Hf3AlN(001) on top of zirconium tritelluride (001) was studied in r2SCAN+rVV10, where its interface separation energy equals 2.31 J/m2, its minimum atom–atom distance between film and substrate equals 2.80 Å and its contact potential V_c equals -1.26 eV.